Compound & Method & Elastic stiffness c33 [GPa] & Elastic stiffness c44 [GPa] & Poisson's ratio (Hill) & Isotropic aggregate V$_P$ [km s⁻¹] & Shear sound speed (polycrystalline) [km s⁻¹] & Θ$_D$ (elastic) [K] & experimental value \\
\hline
AlCZr$_2$ MAX phase & DFT (PBEsol) & 236.6 & 93.78 & 0.205 & 6.953 & 4.234 & 541.5 & - \\
AlB2-type hafnium diboride & DFT (PBEsol) & 469.4 & 275.3 & 0.134 & 7.264 & 4.724 & 722.4 & Poisson's ratio 0.12 (298 K), Debye temperature 550 K \\